Simulation summary

Calculations on the (0 0 1) surface of ruthenium phosphide RuP3 (space group P-1, No. 2) (terminated by P over Ru, from the bulk band edges) with HSE06 yield a surface electron affinity of 4.0 eV.
With HSE06, we obtain for the CoBF5(0 0 1) surface (space group C2/c, No. 15) (terminated by half a layer of Co over F, from the bulk band edges) a surface electron affinity of 3.5 eV.
Calculations on the MoSi2O6(1 1 -1) surface (space group C2/c, No. 15) (terminated by O over Si, from the bulk band edges) with r2SCAN+U yield a surface electron affinity of 6.0 eV.
With HSE06, we obtain for the AlAg2BSe4(1 0 2) surface (space group I-4, No. 82) (terminated by 2 Se over Ag2AlBSe, from the bulk band edges) a surface electron affinity of 3.8 eV.
With r2SCAN+rVV10, we obtain for an ultrathin sheet of Bi3SbS2Te4 (space group Pm, No. 6) (1-layer) (remark: doubtful) a surface electron affinity of 4.5 eV.
Calculations on the (110) surface of Ag2SnTe2S (space group Cmc21) (ending in SnTeS over Ag, from the bulk band edges) with HSE06 yield a surface electron affinity of 4.9 eV.
Calculations on the (1 0 0) surface of barium iron selenide BaFe2Se3 (space group Pm, No. 6) (terminated by Se over Ba, Se and 2 Fe, from the bulk band edges) with HSE06 yield a surface electron affinity of 3.3 eV.
With r2SCAN+rVV10, we obtain for the GaAgTeS(0 1 1) surface (space group I2_12_12_1, No. 24) (terminated by S over Ga, from the bulk band edges) a surface electron affinity of 4.6 eV.
With HSE06, we obtain for the ZnCaPH(11-20) surface (space group P6_3mc, No. 186) (6.0 Å thick) a surface electron affinity of 2.8 eV.
Calculations on the (001) surface of Ba2PN3 (space group P-1) (18.8 Å film) with PBEsol yield a surface electron affinity of 1.6 eV.
Calculations on the (1 0 -1) surface of yttrium zirconium oxide YZr4O9 (space group P1, No. 1) (terminated by 2 O over 2 O and Zr, from the bulk band edges) with HSE06 yield a surface electron affinity of 2.7 eV.
Calculations on the (0 0 1) surface of cadmium zinc telluride CdZnTe2 (space group P-4m2, No. 115) (terminated by half a layer of Cd over Te, from the bulk band edges) with r2SCAN+rVV10 yield a surface electron affinity of 3.7 eV.